DFT results

Crystal, Space group, Theory, Result
orthorhombic TiCoB3, "Cmcm, #63", "a learned potential, quasi-harmonic to first order, on a structure that the potential relaxed and DFT didn't", "αL (directional avg., 300 K, ML potential) 6.0 10⁻⁶/K; average coefficient of linear thermal expansion between 300 and 1000 K from a machine-learned interatomic potential 8.0 10⁻⁶/K; Grüneisen parameter γ at 300 K (MLIP) 1.46; (∂P/∂T)_V at 300 K from a machine-learned interatomic potential 4.68 MPa/K; MLIP-predicted coefficient of thermal expansion αa at 300 K 7.4 10⁻⁶/K; αb (300 K, MLIP) 5.8 10⁻⁶/K"
β-BaCu4S3, -, "a learned potential, quasi-harmonic to first order, on a structure that the potential relaxed and DFT didn't", "αL (directional avg., 300 K, ML potential) 17.1 10⁻⁶/K; Grüneisen parameter γ at 300 K (MLIP) 1.43; (∂P/∂T)_V at 300 K from a machine-learned interatomic potential 3.10 MPa/K; MLIP-predicted coefficient of thermal expansion αa at 300 K 14.9 10⁻⁶/K; αb (300 K, MLIP) 9.1 10⁻⁶/K; thermal expansion coefficient along the c axis at 300 K from a machine-learned potential 27.2 10⁻⁶/K"
LaZrP2, R-3m, "a learned potential, quasi-harmonic to first order, on a structure that the potential relaxed and DFT didn't", "αL (directional avg., 300 K, ML potential) 7.8 10⁻⁶/K; average coefficient of linear thermal expansion between 300 and 1000 K from a machine-learned interatomic potential 8.3 10⁻⁶/K; Grüneisen parameter γ at 300 K (MLIP) 1.52; (∂P/∂T)_V at 300 K from a machine-learned interatomic potential 2.59 MPa/K; MLIP-predicted coefficient of thermal expansion αa at 300 K 9.1 10⁻⁶/K; αb (300 K, MLIP) 9.1 10⁻⁶/K"
orthorhombic SrCu2O3, "Cmmm, #65", "PET-OMat, quasi-harmonic to first order (on a structure that the potential relaxed and DFT didn't)", "αL (directional avg., 300 K, ML potential) 11.1 10⁻⁶/K; average coefficient of linear thermal expansion between 300 and 1000 K from a machine-learned interatomic potential 12.3 10⁻⁶/K; MLIP-predicted coefficient of thermal expansion αa at 300 K 17.8 10⁻⁶/K; αb (300 K, MLIP) 3.2 10⁻⁶/K; thermal expansion coefficient along the c axis at 300 K from a machine-learned potential 12.4 10⁻⁶/K"
tetragonal LiCu2Ga4, "P4/mmm, #123", "a learned potential, quasi-harmonic to first order, on a structure that the potential relaxed and DFT didn't", "αL (directional avg., 300 K, ML potential) 22.9 10⁻⁶/K; Grüneisen parameter γ at 300 K (MLIP) 1.81; (∂P/∂T)_V at 300 K from a machine-learned interatomic potential 4.71 MPa/K; MLIP-predicted coefficient of thermal expansion αa at 300 K 26.1 10⁻⁶/K; αb (300 K, MLIP) 26.1 10⁻⁶/K; thermal expansion coefficient along the c axis at 300 K from a machine-learned potential 16.6 10⁻⁶/K"
hexagonal Zr5Pb3P, "P63/mcm, #193", "a learned potential, quasi-harmonic to first order, on a structure that the potential relaxed and DFT didn't", "αL (directional avg., 300 K, ML potential) 9.1 10⁻⁶/K; average coefficient of linear thermal expansion between 300 and 1000 K from a machine-learned interatomic potential 9.4 10⁻⁶/K; Grüneisen parameter γ at 300 K (MLIP) 1.65; (∂P/∂T)_V at 300 K from a machine-learned interatomic potential 3.02 MPa/K; MLIP-predicted coefficient of thermal expansion αa at 300 K 7.4 10⁻⁶/K; αb (300 K, MLIP) 7.4 10⁻⁶/K"
cubic La7Lu, "Fm-3m, #225", "a learned potential, quasi-harmonic to first order, on a structure that the potential relaxed and DFT didn't", "αL (directional avg., 300 K, ML potential) 6.6 10⁻⁶/K; average coefficient of linear thermal expansion between 300 and 1000 K from a machine-learned interatomic potential 6.7 10⁻⁶/K; Grüneisen parameter γ at 300 K (MLIP) 0.54; (∂P/∂T)_V at 300 K from a machine-learned interatomic potential 0.61 MPa/K; MLIP-predicted coefficient of thermal expansion αa at 300 K 6.6 10⁻⁶/K; αb (300 K, MLIP) 6.6 10⁻⁶/K"
orthorhombic DyRhBi, "Pnma, #62", "a learned potential, quasi-harmonic to first order, on a structure that the potential relaxed and DFT didn't", "αL (directional avg., 300 K, ML potential) 12.0 10⁻⁶/K; average coefficient of linear thermal expansion between 300 and 1000 K from a machine-learned interatomic potential 12.2 10⁻⁶/K; Grüneisen parameter γ at 300 K (MLIP) 2.05; (∂P/∂T)_V at 300 K from a machine-learned interatomic potential 3.79 MPa/K; MLIP-predicted coefficient of thermal expansion αa at 300 K 15.3 10⁻⁶/K; αb (300 K, MLIP) 5.9 10⁻⁶/K"
orthorhombic BaBiO2Cl, "Cmcm, #63", "PET-OMAD, quasi-harmonic to first order (on a structure that the potential relaxed and DFT didn't)", "αL (directional avg., 300 K, ML potential) 31.0 10⁻⁶/K; MLIP-predicted coefficient of thermal expansion αa at 300 K 19.0 10⁻⁶/K; αb (300 K, MLIP) 65.3 10⁻⁶/K; thermal expansion coefficient along the c axis at 300 K from a machine-learned potential 8.7 10⁻⁶/K"
orthorhombic ZrTiGe2, "Cmcm, #63", "a learned potential, quasi-harmonic to first order, on a structure that the potential relaxed and DFT didn't", "αL (directional avg., 300 K, ML potential) 9.0 10⁻⁶/K; average coefficient of linear thermal expansion between 300 and 1000 K from a machine-learned interatomic potential 9.6 10⁻⁶/K; Grüneisen parameter γ at 300 K (MLIP) 1.54; (∂P/∂T)_V at 300 K from a machine-learned interatomic potential 3.26 MPa/K; MLIP-predicted coefficient of thermal expansion αa at 300 K 6.8 10⁻⁶/K; αb (300 K, MLIP) 8.2 10⁻⁶/K"